First-principles data

[SevenNet-0 (machine-learned potential)] Hf₃ZrO₈ (hafnium zirconium oxide) (Amm2): unit-cell volume = 273.2 Å³, number of formula units Z = 2, volume per atom = 11.39 Å³
[r2SCAN] kagome Fe₃Sn₂ (R3̄m): unit-cell volume (hexagonal axes) = 492.6 Å³, number of atoms in the cell = 30
[EAM (force field)] Ti-Co-Cu compound Ti₆CoCu₅ (Cmm2): unit-cell volume = 353.4 Å³, number of atoms in the cell = 24
[r2SCAN] La₂Co₂Te (lanthanum cobalt telluride) (P6₃/mmc): unit-cell volume = 256.8 Å³, number of formula units Z = 2, volume per atom = 25.68 Å³